Computed values

Crystal, Symmetry, System, Method, Remark, Highest phonon wavenumber at q = 0 (without LO–TO splitting) [cm^-1], measured
tetragonal MnRh4, I4/m, -, PET-OMat-S (machine-learned potential), not the ground state; without LO-TO splitting, 211, -
HfPd2Cu, I4/mmm, -, r2SCAN, without LO-TO splitting, 198, -
SrGe2F11, Ima2, -, r2SCAN, has imaginary modes; without LO-TO splitting, 714, -
AcHgO6I, P312, -, PBEsol, without LO-TO splitting, 685, -
MgO2, Pa-3, -, r2SCAN, without LO-TO splitting, 909, -
K2SrCeSe4, P2/m, -, r2SCAN+rVV10, without LO-TO splitting, 188, -
cubic ordered Mg0.75Zn0.25O, P-43m, -, r2SCAN, without LO-TO splitting, 547, -
orthorhombic Dy2SiO4Se, Pbcm, -, r2SCAN, without LO-TO splitting, 978, -
Na2LaBiTeS3, Pm, "+1% uniaxial strain along [001], other dimensions held", PBEsol, without LO-TO splitting, 241, -
rhombohedral germanium telluride, -, applied [0001]–[1-100] shear of +0.75%, HISS+SOC, doubtful: the differences between the cells may be largely numerical noise or rounding; without LO-TO splitting, 173, "unstrained GeTe (rhombohedral, R3m): highest zone-centre phonon = 122 cm⁻¹ (A1 mode, Raman)"
monoclinic Pb2MgSnSe4, P2/m, "[010] axis strained by +2.25%, remaining dimensions unchanged", r2SCAN, without LO-TO splitting, 172, -
cubic LiCa4B3N6, Im-3m, -, PBEsol, without LO-TO splitting, 1734, -